We ran r2SCAN on PrIr₂B₂ (Fddd, No. 70) and found that its density of states at the Fermi energy is 0.40 per eV per atom.

We ran r2SCAN on Ba₂MgAl (Cmcm, No. 63) and found that its density of states at the Fermi energy is 0.65 per eV per atom.

When PdPtSb (P4/nmm, No. 129) is calculated with r2SCAN, the density of states at the Fermi energy is 0.69 per eV per atom.

We ran r2SCAN on Nd₂Ru₃Ge₅ (Ibam, No. 72) and found that its density of states at the Fermi energy is 0.16 per eV per atom.